DFT results

Within r²SCAN, cubic Mg$_{4}$Li$_{3}$NaF$_{12}$ in Im$\bar{3}$, No. 204 is found to have an asymmetry parameter η of the Mg EFG tensor of 0.00, a size of the Mg NMR quadrupolar coupling C$_{Q}$ of 0.400 MHz, a maximum magnesium nuclear quadrupole resonance (NQR) frequency of 0.120 MHz, an EFG V$_{zz}$ (F) of 3.36 ×10²¹ V/m² and an asymmetry parameter η of the F EFG tensor of 0.61.

cubic Ta$_{3}$CaSr$_{4}$O$_{12}$ in Im$\bar{3}$m, No. 229 was studied in r²SCAN, where its asymmetry parameter η of the Ta EFG tensor equals 0.00, its size of the Ta NMR quadrupolar coupling C$_{Q}$ equals 4156 MHz and its maximum tantalum nuclear quadrupole resonance (NQR) frequency equals 891 MHz.